A neutral Ba vacancy in Ba7Ir12B12 in R-3m (site 3a at 0 0 0, Ba-rich) was studied in r2SCAN meta-GGA, where its ΔEf equals 1.86 eV. Within r²SCAN+rVV10 shifted to the HSE06 gap, CeKCl5 in C2/c, monoclinic is found to have a threshold energy for direct absorption of 1 per micrometer of 2.96 eV, a calculated E_onset − Eg of 0.07 eV, a threshold energy for direct absorption of 10 per micrometer of 3.22 eV, an α at 589 nm (direct transitions only) of 0.00 per μm and a η_max of an ideal 0.5 μm thick solar cell (direct transitions only) of 5.0 %.